Simulation summary

La2Au3Zn4In (P-4m2) was studied in r2SCAN meta-GGA, where its conventional cell volume (Z = 1) equals 210.9 Å³.